DFT results

InHgPSe in R3m, rhombohedral by HSE06 -> volume 27 Å³ per atom
Bi2HgK2Rb2 in R-3m, rhombohedral by r2SCAN shifted to the HSE06 gap + SOC -> refractive index at 589 nm (across c) 2.50, refractive index at 589 nm (along c) 4.32
Ti4C3O in R-3m, rhombohedral by r2SCAN -> resistivity at 300 K (a) 30 μΩ cm, resistivity at 300 K (c) 83 μΩ cm
Bi7La8IO32 in P1, triclinic, spin-restricted by r2SCAN -> formation energy -2.1 eV per atom
CrMn4Te8 in C2/m, monoclinic by r2SCAN+rVV10 (remark: metallic, and in good metals electrons carry most of the heat) -> bulk over shear modulus 1.91, longitudinal sound speed 3.42 km/s, transverse sound speed 1.90 km/s, mean sound speed 2.12 km/s, Debye temperature 214 K, minimum lattice thermal conductivity 0.46 W/(m K)
ZnCm6Si2S14 in P3 by r2SCAN -> net moment 0.00 μB per formula unit
CuSrNaF6 in P312, trigonal by r2SCAN -> nearest neighbours (Cu–F) 1.89 Å, nearest neighbours (Na–F) 2.23 Å, nearest neighbours (Sr–F) 2.44 Å
Ba2Pd6AuGe in C2/m by r2SCAN -> plasma frequency 3.20 eV, rms Fermi velocity 5.28 ×10⁵ m/s, resistivity times mean free path 26.1 ×10⁻¹⁶ Ω m², lowest plasma frequency 2.70 eV, highest plasma frequency 3.70 eV, resistivity times mean free path along best axis 19.4 ×10⁻¹⁶ Ω m²
Y5As3 in P6_3/mcm, hexagonal by r2SCAN -> resistivity times mean free path along worst axis 31.5 ×10⁻¹⁶ Ω m²
In3Pt2PdSc3 in P-62m, hexagonal by r2SCAN -> elastic constant (C11) 188 GPa, elastic constant (C12) 100 GPa, elastic constant (C13) 97.3 GPa, elastic constant (C33) 119 GPa, elastic constant (C44) 55.8 GPa
ordered Y2In0.5Ga0.5N3 in P2/m, monoclinic by LMBJ (remark: doubtful) -> mean electron effective mass 0.47 electron masses
CaTiTeO6 in P312 by HSE06 -> electronic permittivity 3.67, refractive index 1.92, birefringence 0.292, reflectance below the gap 0.099, electronic polarisability 13.0 Å³ per formula unit
IrMgCl6 in C2, monoclinic by r2SCAN+rVV10 -> volume 23 Å³ per atom
Al6CuGe2 in P-62m, hexagonal by LDA -> volume 16 Å³ per atom
Ga3NiLa in I-4m2, tetragonal by r2SCAN -> states at the Fermi level 0.45 per eV per atom
Mg5CrRh6 in Immm, (001) surface, ending in Mg2Rh2 over MgCrRh2 by r2SCAN -> outer atoms move out from slab middle (Rh) -0.15 Å